First-principles data

Q: What does r2SCAN meta-GGA give for CaBa<sub>2</sub>AsO<sub>6</sub> [Fm-3m]?
A: The real part of the dielectric constant at a wavelength of 633 nm is 2.5 and the ε<sub>2</sub> at 633 nm is 0.16.

Q: What does r2SCAN meta-GGA give for TiSc<sub>3</sub>As<sub>4</sub> [Cmmm]?
A: The real part of the dielectric constant at a wavelength of 633 nm is 9.1 and the ε<sub>2</sub> at 633 nm is 13.

Task: estimate the r2SCAN meta-GGA result for Ni<sub>9</sub>Ba<sub>2</sub>B<sub>6</sub> [R-3c].
Answer: real part of the dielectric constant at a wavelength of 633 nm 0.05 and ε<sub>2</sub> at 633 nm 17

Task: estimate the r2SCAN meta-GGA result for Hf<sub>8</sub>C<sub>5</sub>N<sub>3</sub> [R-3m].
Answer: real part of the dielectric constant at a wavelength of 633 nm 0.59 and ε<sub>2</sub> at 633 nm 4.4

Q: What does r2SCAN meta-GGA give for ZnAg<sub>3</sub>Sr<sub>2</sub> [Fmmm]?
A: The real part of the dielectric constant at a wavelength of 633 nm is -10 and the ε<sub>2</sub> at 633 nm is 12.

Q: What does r2SCAN meta-GGA give for Al<sub>3</sub>Ni<sub>4</sub>Sc [R-3m]?
A: The real part of the dielectric constant at a wavelength of 633 nm is -1.8 and the ε<sub>2</sub> at 633 nm is 13.

Q: What does r2SCAN meta-GGA give for AlNi<sub>9</sub>As<sub>2</sub> [P4/mmm]?
A: The real part of the dielectric constant at a wavelength of 633 nm is -17 and the ε<sub>2</sub> at 633 nm is 29.

Task: estimate the r2SCAN meta-GGA result for Al<sub>4</sub>AuRu<sub>3</sub> [Pmmm].
Answer: real part of the dielectric constant at a wavelength of 633 nm 7.8 and ε<sub>2</sub> at 633 nm 15

Q: What does r2SCAN meta-GGA give for Fe<sub>2</sub>TaTi [P4/mmm]?
A: The real part of the dielectric constant at a wavelength of 633 nm is 4.7 and the ε<sub>2</sub> at 633 nm is 25.

Q: What does r2SCAN meta-GGA give for Sn<sub>2</sub>AuPdBa [P4/nmm]?
A: The real part of the dielectric constant at a wavelength of 633 nm is -7.1 and the ε<sub>2</sub> at 633 nm is 13.

Task: estimate the r2SCAN meta-GGA result for RuAl5 [I4/mcm].
Answer: real part of the dielectric constant at a wavelength of 633 nm 8.0 and ε<sub>2</sub> at 633 nm 21

Q: What does r2SCAN meta-GGA give for antiperovskite Co<sub>3</sub>MgC?
A: The real part of the dielectric constant at a wavelength of 633 nm is -2.4 and the ε<sub>2</sub> at 633 nm is 21.

Q: What does r2SCAN meta-GGA give for ordered Ti<sub>5</sub>Ge<sub>1.5</sub>Si<sub>1.5</sub> [P-62m]?
A: The real part of the dielectric constant at a wavelength of 633 nm is 0.01 and the ε<sub>2</sub> at 633 nm is 24.

Q: What does r2SCAN+rVV10 give for BaSn2Sb2 [R-3m]?
A: The real part of the dielectric constant at a wavelength of 633 nm is 21 and the ε<sub>2</sub> at 633 nm is 11.

Task: estimate the r2SCAN meta-GGA result for PdIr<sub>2</sub>Rh [R-3m].
Answer: real part of the dielectric constant at a wavelength of 633 nm -30 and ε<sub>2</sub> at 633 nm 30

Task: estimate the r2SCAN meta-GGA result for MoTiP<sub>2</sub> [Imm2].
Answer: real part of the dielectric constant at a wavelength of 633 nm 13 and ε<sub>2</sub> at 633 nm 27

Task: estimate the r2SCAN meta-GGA result for La2Mg4NiRu [Amm2].
Answer: real part of the dielectric constant at a wavelength of 633 nm -2.8 and ε<sub>2</sub> at 633 nm 21

Q: What does r2SCAN+rVV10 give for CuS2 [Pa-3]?
A: The real part of the dielectric constant at a wavelength of 633 nm is 0.74 and the ε<sub>2</sub> at 633 nm is 1.2.

Q: What does r2SCAN meta-GGA give for Sn<sub>3</sub>Rh<sub>2</sub>RuMg<sub>3</sub> [P-62m]?
A: The real part of the dielectric constant at a wavelength of 633 nm is -0.86 and the ε<sub>2</sub> at 633 nm is 15.

Q: What does r2SCAN meta-GGA give for Sc3MgAu4 [R-3m]?
A: The real part of the dielectric constant at a wavelength of 633 nm is -5.5 and the ε<sub>2</sub> at 633 nm is 6.4.

Task: estimate the r2SCAN meta-GGA result for Y2MgAu3Al4 [P-4m2].
Answer: real part of the dielectric constant at a wavelength of 633 nm -0.07 and ε<sub>2</sub> at 633 nm 12

Task: estimate the r2SCAN meta-GGA result for In<sub>2</sub>PtPdSr [P4/nmm].
Answer: real part of the dielectric constant at a wavelength of 633 nm -9.8 and ε<sub>2</sub> at 633 nm 12

Q: What does r2SCAN meta-GGA give for Au6Sn2Ge [C2/m]?
A: The real part of the dielectric constant at a wavelength of 633 nm is -18 and the ε<sub>2</sub> at 633 nm is 22.

Task: estimate the r2SCAN meta-GGA result for BiTiSb [Ima2].
Answer: real part of the dielectric constant at a wavelength of 633 nm 9.9 and ε<sub>2</sub> at 633 nm 30